| crystal | symmetry | functional | result |
|---|---|---|---|
| MgZr2In intermetallic | No. 123 | DFT-HSE06 | unit cell volume (Z = 1) 87.05 Å³ |
| lutetium nickel manganese oxide Lu2NiMnO6 | No. 14 | r²SCAN+U | volume of the unit cell 210.6 Å³; number of atoms in the cell 20 |
| copper tin oxide CuSnO2 | No. 99 | rev-vdW-DF2 | unit-cell volume 62.18 Å³; number of atoms in the cell 4 |
| strontium lead telluride SrPb2Te3 | No. 12 | DFT-r2SCAN | unit cell volume 432.2 Å³; number of atoms in the cell 12 |
| K2ZnMnF7 | Imma | PBE+U | unit cell volume (44 atoms) 670.6 Å³ |
| magnesium vanadium oxide MgVO2 | No. 14 | DFT-r2SCAN | cell volume (Z = 4) 151.5 Å³; volume per atom 9.470 Å³ |
| Ge5Te6 | No. 12 | DFT-r2SCAN | volume of the unit cell (22 atoms) 616.2 Å³; volume per atom 28.01 Å³ |
| vanadium cobalt nickel silicide VCo2NiSi5 | No. 44 | SevenNet-0 (machine-learned potential) | cell volume 234.9 Å³; number of formula units Z 2 |
| CuFeV4O12 | C2 | r²SCAN+U | volume of the conventional unit cell 478.1 Å³; number of formula units Z 2 |
| LiRh4Al3 | Im-3m | DFT-r2SCAN | cell volume 206.4 Å³; number of formula units Z 2; volume per atom 12.90 Å³ |
| cubic cadmium(II) telluride | - | DFT (LDA) | cell volume 259.9 Å³; number of formula units Z 4 |
| Nb2AlSiAs2 | No. 115 | DFT-r2SCAN | unit cell volume (Z = 1) 100.5 Å³; volume per atom 16.75 Å³ |